{"compound": "Pd1 Ta2", "space_group": "Fmmm", "method": "PET-OMat-S (machine-learned potential)", "unit cell volume [Å³]": 205.1, "number of formula units Z": 4, "volume per atom [Å³]": 17.09}
{"compound": "CaMg7In8Se16S4", "space_group": "P3m1", "method": "HSE06+D3", "conventional cell volume [Å³]": 869.4, "number of atoms in the cell": 36}